First-principles data

Within PET-OMAD-S (machine-learned potential), Cd3S5Zn2 (space group I-4m2) is found to have an arithmetic mean of the Voigt and Reuss shear moduli of 22.69 GPa, an E_Hill of 61.06 GPa, a c11 of 102.3 GPa, a c12 of 36.39 GPa, a c13 of 57.28 GPa and a c33 of 87.21 GPa.

Within GGA-PBEsol, La2CrCoO6 (space group R-3) (remark: doubtful) is found to have a bulk modulus of 200 GPa.

Ga5InPSb5 (space group P3m1) was studied in GGA-PBEsol, where its ΔE_f equals -0.09 eV atom⁻¹.

Within r2SCAN+rVV10 with HSE06 band edges, Fd-3m La2Zr2O7(110) on R-3m RbDyO2(10-14) (remark: 4f levels left out) is found to have a hole barrier from La2Zr2O7 into RbDyO2 of -1.16 eV and an electron barrier from RbDyO2 into La2Zr2O7 of -0.65 eV.